1. C14H13BrN2OS (P-1, No. 2): r²SCAN+rVV10 formation enthalpy -0.10 eV per atom
2. SrCaSi2P4 (I-4): DFT-r2SCAN calculated direct-gap volume deformation potential aV 6.04 eV, bulk modulus B 52.5 GPa
3. SrLa3Ni8 (R3m, No. 160): DFT-r2SCAN imaginary dielectric function ε2 (interband only) at 3 eV 19, imaginary dielectric function ε2 (interband only) at 5 eV 8.5
4. MnFe4Pt2Ni (Pm, No. 6): DFT-PBEsol (remark: doubtful: it relaxed to a cell whose proportions differ from the given one's by over 8%) volume per atom 12.4 Å3/atom
5. amorphous Ta69Ga26Bi5 oxide: r²SCAN+rVV10 (remark: a learned potential made the glass; this method failed its lab check; its conductivities tend to be low) κAF at room temperature 0.655 W/m·K, thermal diffusivity D at room temperature 0.293 mm²/s
6. InGaAl2N4 (R-3m), -1% uniaxial strain along [0001]: PET-OMAD-S+D3(BJ) (machine-learned potential) mean phonon thermal conductivity κph at a temperature of 300 K 13.39 W/m·K, 300 K lattice thermal conductivity (LTC) transverse to the c axis 14.94 W/m·K, phonon thermal conductivity along the c-axis at room temperature 10.31 W/m·K, average κL at room temperature (isotopically pure) 13.45 W/m·K
7. Sc3Au2 (P4/mbm): DFT-r2SCAN imaginary dielectric function ε2 (interband only) at 0.5 eV 70, imaginary dielectric function ε2 (interband only) at 0.75 eV 47, imaginary dielectric function ε2 (interband only) at 1 eV 42, imaginary dielectric function ε2 (interband only) at 1.25 eV 36, imaginary dielectric function ε2 (interband only) at 1.5 eV 25, imaginary dielectric function ε2 (interband only) at 2 eV 12
8. KGaSiO4 (P31c): DFT-r2SCAN distance to the convex hull 0.0 meV atom⁻¹, E_coh per atom 5.37 eV per atom, mass per unit volume 3.23 g/cm³
9. ReFeB (Pnma, No. 62): r²SCAN, with independent particles extinction coefficient κ of the film at a wavelength of 193 nm 2.25, optical constant n of the film at a wavelength of 193 nm 1.89, film thickness required to reach an optical density of 3 at 193 nm 47 nm
10. Ba3In11 (Immm): DFT-r2SCAN incompressibility 37 GPa
11. Zn3(AsO4)2 (P21/c): DFT-r2SCAN average partial charge on zinc by Bader partitioning 1.42 e, average partial charge on arsenic by Bader partitioning 2.84 e, average partial charge on oxygen by Bader partitioning -1.24 e
12. monoclinic zirconia (P2_1/c, No. 14), substitutional indium impurity at the zirconium site (In_Zr): DFT-HSE06 (0/1-) CTL above the VBM 0.59 eV, (0/1-) CTL below the CBM 4.62 eV
13. W2Ir3Ga (P4/mmm, No. 123), 193Ir Mössbauer spectrum: DFT-r2SCAN ⟨δ⟩ relative to Ir metal 0.36 mm/s
14. TiRh4Al3 (P4/mmm, No. 123): DFT-r2SCAN formation enthalpy -1.11 eV per atom
15. CaInBi (Pnma): r²SCAN+rVV10 product of resistivity and electron mean free path along the least favourable axis 51.8 ×10⁻¹⁶ Ω m²
16. Ag2NiCr2Se6 (C2/m, No. 12): DFT-r2SCAN elastic tensor component C46 1.3 GPa
17. Sr2UO5 (P2_1/c, No. 14): DFT-r2SCAN elastic tensor component C44 33.0 GPa, elastic tensor component C55 24.0 GPa, elastic tensor component C66 48.3 GPa, elastic tensor component C15 3.1 GPa, elastic tensor component C25 -2.8 GPa, elastic tensor component C35 -0.4 GPa
18. SrCdSeS (R3m, No. 160): HSE06+D3 formation enthalpy -1.51 eV per atom
19. CdZnTeS (P3m1, No. 156), temperature: 300: Boltzmann equation in r²SCAN r2SCAN direction-averaged lattice thermal conductivity κL at room temperature 10.6 W/m·K, lowest principal lattice thermal conductivity at room temperature from the phonon Boltzmann equation with r2SCAN force constants 9.04 W/m·K, max/min LTC anisotropy at room temperature (DFT-r2SCAN + BTE) 1.26, average relative linewidth ⟨Γ/ω⟩ at room temperature from the r2SCAN phonon Boltzmann equation 1.08 %, proportion of κL due to wave-like phonon tunnelling at room temperature (Boltzmann equation, r2SCAN) 0.32 %
20. B2 CaCd: DFT-r2SCAN elastic tensor component C11 47.9 GPa, elastic tensor component C12 28.2 GPa, elastic tensor component C44 32.1 GPa
21. MoO3-II (P21/m), +4.5% biaxial strain in the (001) plane, other dimensions held: rVV10 (remark: without LO-TO splitting) ω_max(Γ) 984 cm-1; vs experimental value: unstrained MoO3 (Pnma): highest zone-centre phonon 1004 cm⁻¹ (298 K, b_u Mo-O stretch, infrared)
22. CsKAu4P2 (I-4m2, No. 119): r²SCAN+rVV10 ΔE(VB1–VB2) 0.00 eV
23. Ba2HgZnO2Se2 (P3m1): DFT-r2SCAN distance to the convex hull 64 meV atom⁻¹, E_coh per atom 3.86 eV per atom, mass per unit volume 6.21 g/cm³, ΔEf with SOC -1.775 eV per atom
24. TiTa4W5 (P4/mmm, No. 123): DFT-r2SCAN average Bader volume per Ti atom 10.0 Å^3, average Bader volume per Ta atom 14.7 Å^3, average Bader volume per W atom 19.5 Å^3